trigonal Hg$_{3}$As$_{2}$S$_{6}$ in P$\bar{3}$, trigonal; r²SCAN+rVV10; conventional cell volume (Z = 1): 281.7 Å³; volume per atom: 25.61 Å³
tellurite (TeO$_{2}$); r²SCAN+rVV10; conventional cell volume (24 atoms): 366.0 Å³